Computed values

TaCu (Pm-3m)
functional: optB88-vdW
volume of the unit cell: 30.10 Å³
number of formula units Z: 1
volume per atom: 15.05 Å³

Fe1 Pt2 (I4/mmm)
functional: DFT-PBE
unit-cell volume: 87.21 Å³
number of formula units Z: 2
volume per atom: 14.54 Å³

Mg1 Na2 S2 (P-4m2)
functional: DFT-PBEsol
unit cell volume (Z = 1): 122.8 Å³
volume per atom: 24.56 Å³

Li1 O8 (C2)
functional: HSE12s
remark: doubtful: it relaxed to a cell whose proportions differ from the given one's by over 8%
unit cell volume: 189.6 Å³
number of atoms in the cell: 18